First-principles data

r2SCAN meta-GGA predicts that Ba8AuGe2 (C2/m) has an enthalpy of formation of -0.44 eV atom⁻¹. r²SCAN with HSE06 band edges gives a Fe atom occupying a Zn lattice site in Zn8Se7S (F-43m) (at (0.62, 0.62, 0.62) on a 16e lattice site) a number of unpaired electrons in the +1 charge state of 5, a number of unpaired electrons in the 0 charge state of 4 and a number of unpaired electrons in the -1 charge state of 3. r²SCAN+U+rVV10 predicts that cubic perovskite thallium manganese trichloride has an EFG tensor eigenvalue V_zz for Tl of 0.00 ×10²¹ V/m², an EFG tensor eigenvalue V_zz for Mn of 0.00 ×10²¹ V/m², an EFG tensor eigenvalue V_zz for Cl of 8.51 ×10²¹ V/m², a η_Q(Cl) of 0.00, an abs(C_Q) for Cl of 16.8 MHz and a maximum chlorine nuclear quadrupole resonance (NQR) frequency of 8.40 MHz. r2SCAN meta-GGA predicts that HfCu2 (P6/mmm) has a shear modulus μ of 55 GPa and a Young modulus of 146 GPa. r2SCAN meta-GGA predicts that Rb7Au5O2 (Immm) has an effective mass of electrons of 0.40 m_0. r2SCAN meta-GGA gives AlVO4 (I-4) an effective longitudinal optical phonon frequency of 87 meV. DD-RSH-CAM gives a Li interstitial defect in potassium metaphosphate (P21/c) (remark: further charges may be stable) a (+/0) defect level above the top of the valence band of 8.76 eV and a (+/0) defect level below the bottom of the conduction band of 1.62 eV. r2SCAN meta-GGA gives Ti2Nb2In (C2/m) a real permittivity ε′ at 633 nm of 2.4 and an ε_2 at 633 nm of 26. r2SCAN meta-GGA predicts that KInTe2 (I4/mcm) has a bulk modulus B of 19 GPa. r2SCAN meta-GGA predicts that SnF3 (Fm-3m) has a m_e* (DOS) of 1.3 m_0, a conduction-band effective DOS at room temperature of 3.8e+19 per cm³, an energy difference between the first and second conduction bands of 2.88 eV, a m_h of 1.3 m_0, a m_h* (DOS) of 7.7 m_0 and an effective density of states in the valence band at room temperature of 5.4e+20 per cm³. r2SCAN meta-GGA predicts that MgLa4Ga (P4/mmm) (remark: doubtful) has an electronic density of states near the Fermi level (within about 0.2 eV) of 1.307 states/eV per atom. r2SCAN meta-GGA predicts that MoRu3 (P63/mmc) has a Mo root mean square displacement (1D RMSD) at 0 K of 0.033 Å and a Ru root mean square displacement (1D RMSD) at 0 K of 0.031 Å. r2SCAN meta-GGA predicts that Ni2IrPt2 (P2/m) has a shear modulus μ of 116 GPa and a Young modulus of 303 GPa. r2SCAN meta-GGA predicts that rutile magnesium difluoride (P42/mnm) has a Δa/a (%) per 1% ΔV/V of 0.36 and a Δc/c (%) per 1% ΔV/V of 0.28. r²SCAN with HSE06 band edges predicts that interstitial P in CaAgP (P-62m) (at the defect's most favorable μ limit) (remark: further charges may be stable) has an energy of defect formation with the Fermi level at the gap centre of 2.39 eV. r2SCAN meta-GGA gives CsErP2O7 (P21/c) (temp. 300 K) a third-order force as a percentage of the second-order force for classical thermal displacements of 13. r2SCAN meta-GGA gives AgMoO2(PO4) (P21/c) an average Ag Bader charge of 0.82 e, an average Mo Bader charge of 2.86 e, an average P Bader charge of 3.89 e and an average O Bader charge of -1.26 e. r2SCAN meta-GGA predicts that YFeCo3B(10-11) surface (P6/mmm) (terminated by Y over Fe and, on the other side, terminated by Fe over Co) has a mean surface excess energy per unit area of 2.21 J/m² and an average isotropic surface stress (positive = tensile) of 1.0 N/m. r2SCAN meta-GGA predicts that ScAl7N8 (Cm) has an average static dielectric constant of 8.9, a mean polar optical phonon energy of 108 meV and a mean energy of the phonon modes ⟨E_ph⟩ of 63 meV. HSE06 hybrid DFT predicts that K2SCl4IBr (I4) has a theoretical VBM–CBM gap of 2.16 eV. r²SCAN+rVV10 predicts that W2MoS6 (P-6m2) has a m_e* (DOS) of 1.6 m_0, a conduction-band effective DOS at room temperature of 5.3e+19 per cm³, an energy difference between the first and second conduction bands of 0.37 eV, a m_h of 0.77 m_0, a m_h* (DOS) of 0.74 m_0 and an effective density of states in the valence band at room temperature of 1.6e+19 per cm³. r²SCAN with HSE06 band edges predicts that a Nb-on-Lu antisite in fergusonite lutetium orthoniobate (remark: further charges may be stable) has an emission FWHM at room temperature for hole capture in charge state +1 of 0.61 eV. r2SCAN meta-GGA predicts that Nb2Fe3Al (P63/mmc) has a shear modulus μ of 89.9 GPa, a Young modulus of 228 GPa, a Poisson's ratio of 0.27, a theoretical density of 7.58 g/cm^3, an inverse volume compressibility of 164 GPa and an A_U of 0.62. HSE06 hybrid DFT predicts that A-site-ordered perovskite YCu3Mn4O12 (Im-3) has a theoretical bandgap E_g for a single spin orientation of 3.32 eV. r2SCAN meta-GGA gives Cu2GaAlSe4 (I-4) (temp. 600 K) a third-order force as a percentage of the second-order force for classical thermal displacements of 29, a percent 4-phonon contribution to τ⁻¹ of heat-carrying phonons of 25 and a percentage contribution of tunneling to thermal conductivity of 5. HSE06 with spin–orbit coupling predicts that n-type carriers in Sr3Ti2O5F4 (I4/mmm) has a (PF/τ)_max (300 K) of 13 ×10¹⁰ W/(m K² s), a (PF/τ)_max (600 K) of 37 ×10¹⁰ W/(m K² s) and a (PF/τ)_max (900 K) of 63 ×10¹⁰ W/(m K² s). r²SCAN with HSE06 band edges gives a Mg atom occupying a Tb lattice site in Rb2TbYO4 (P-3m1) (at the defect's most favorable μ limit) an energy of defect formation with the Fermi level at the gap centre of 0.45 eV. r2SCAN meta-GGA predicts that SrFeRuAs2 (I-4m2) has an EFG tensor eigenvalue V_zz for Sr of -3.14 ×10²¹ V/m², a η_Q(Sr) of 0.02, an abs(C_Q) for Sr of 23.1 MHz, a maximum strontium nuclear quadrupole resonance (NQR) frequency of 3.86 MHz, an EFG tensor eigenvalue V_zz for Fe of 1.73 ×10²¹ V/m² and a η_Q(Fe) of 0.01. r2SCAN meta-GGA predicts that A-site-ordered perovskite PrCu3Fe4O12 has a T_N (without 4f moments) of 572 K, a mean-field ordering temperature excluding 4f moments of 797 K, a Weiss constant θ without 4f-electron moments of -829 K, a spin wave (SW) bandwidth W_SW of 94 meV and a maximum magnon propagation speed of 30 km/s. r²SCAN+rVV10 gives Cs2PbCd2S4 (C2/m) an average Bader volume per Cs atom of 37.3 Å^3, an average Bader volume per Pb atom of 24.4 Å^3, an average Bader volume per Cd atom of 19.3 Å^3 and an average Bader volume per S atom of 31.9 Å^3. r2SCAN meta-GGA gives Pb4Ti2Ta2O13 (Imm2) an EFG tensor eigenvalue V_zz for Ti of -2.60 ×10²¹ V/m², a η_Q(Ti) of 0.49, an abs(C_Q) for Ti of 15.6 MHz, a maximum titanium nuclear quadrupole resonance (NQR) frequency of 3.25 MHz, an EFG tensor eigenvalue V_zz for Ta of 11.2 ×10²¹ V/m² and a η_Q(Ta) of 0.27. r²SCAN+U gives dititanium trioxide (Fddd) a maximum local magnetic moment of 0.69 μ_B, a net magnetization of 0.00 T and a FM stabilisation energy against the most favourable competing order of -47 meV per magnetic atom.